Computed values

Q: What does PET-OMat-S (machine-learned potential) give for CdSnS2 [#123]?
A: The volume of the unit cell is 91.60 Å³ and the number of atoms in the cell is 4.

Task: estimate the r2SCAN result for SrZn(CN2)2 [#122].
Answer: volume of the unit cell (Z = 4) 439.4 Å³

Q: What does SevenNet-l3i5 (machine-learned potential) give for CuGa2Al3O8 [#8]?
A: The volume of the unit cell is 310.6 Å³ and the number of formula units Z is 2.

Task: estimate the PBEsol result for RbTlS [#160].
Answer: volume of the unit cell (hexagonal axes) 296.3 Å³, number of formula units Z 3 and volume per atom 32.93 Å³

Q: What does PBEsol give for HfZrRu2Sb2 [#115]?
A: The volume of the unit cell (6 atoms) is 122.6 Å³.

Q: What does CHGNet 0.3.0 (machine-learned potential) give for Zn2Mn3O8 [#12]?
A: The volume of the unit cell is 281.7 Å³, the number of formula units Z is 2 and the volume per atom is 10.83 Å³.

Q: What does LDA give for Sc4Ga2N [#139]?
A: The volume of the unit cell (14 atoms) is 245.6 Å³.

Task: estimate the r2SCAN result for Sr2CrO2Cl2 [I4/mmm] (remark: not the ground state).
Answer: volume of the unit cell 255.1 Å³, number of formula units Z 2 and volume per atom 18.22 Å³

Q: What does GFN1-xTB (tight binding) give for Pd?
A: The volume of the unit cell is 63.26 Å³ and the number of atoms in the cell is 4.

Q: What does optB86b-vdW give for PbHgO2 [#166]?
A: The volume of the unit cell (hexagonal axes) is 249.4 Å³, the number of atoms in the cell is 12 and the volume per atom is 20.78 Å³.

Q: What does MACE-MPA-0 (machine-learned potential) give for PtNi4Si5 [#123]?
A: The volume of the unit cell is 118.4 Å³, the number of formula units Z is 1 and the volume per atom is 11.84 Å³.

Q: What does r2SCAN give for LuOsB4 [#65]?
A: The volume of the unit cell (Z = 4) is 237.4 Å³.